With r2SCAN meta-GGA, we obtain for Ba3Ti6Ta2O21 [P63/mcm] (remark: the magnetic order is undecided) a total spin moment of 2.00 μB per formula unit.

Calculations on RhPt2Zn [I4/mmm] with WC yield a total spin moment of 0.00 μB per formula unit.

Calculations on HfIr [F-43m] with GGA-PBE yield a magnetic moment per formula unit of 0.00 μB.

Calculations on V2MnGeN [I4/mcm] with r2SCAN meta-GGA (remark: another spin order may be lower) yield a magnetic moment of 2.32 μB/formula unit.

With r2SCAN+rVV10, we obtain for Cu2MgTe2 [P-3m1] a total spin moment per formula unit of 0.00 μB.

With r2SCAN meta-GGA, we obtain for antimony arsenide (SbAs) [R3m] a net magnetic moment of 0.00 μB/formula unit.

With PBE+U, we obtain for EuOs4Pb12 [Im-3] (remark: another spin order may be lower) a total spin moment of 7.1 μB/formula unit.

With GGA-PBE, we obtain for Sr2MgPt3 [R-3m] a magnetic moment per formula unit of 0.00 μB.

Calculations on HgPt2Se3 [P-3m1] with r2SCAN+rVV10 yield a net moment per formula unit of 0.00 μB.

Calculations on K6PdH2 [P-3m1] with r2SCAN+rVV10 (remark: the magnetic order is undecided) yield a total spin moment of 0.53 μB/formula unit.

With r2SCAN meta-GGA, we obtain for Ba3Ir2Ga [P-31m] a total spin moment per formula unit of 0.00 μB.

With r2SCAN+D4, we obtain for W2SeS3 [P-6m2] a total magnetic moment of 0.00 μB per formula unit.